Q: What does r2SCAN+U give for Ba₄NiSbO₈ (Cmmm, orthorhombic)?
A: The average on-site harmonic force constant for barium is 116 N/m, the average on-site harmonic force constant for nickel is 241 N/m, the average on-site harmonic force constant for antimony is 546 N/m and the average on-site harmonic force constant for oxygen is 140 N/m.